Calculated properties

Task: estimate the the study of doping limits (r2SCAN, against HSE06's band edges) result for Cu2SnSe2S (Cc).
Answer: p-type pinning energy relative to the VBM -0.41 eV, depth of the n-type pinning level below the bottom of the conduction band -0.35 eV and minimum of the electron and hole doping limits -0.41 eV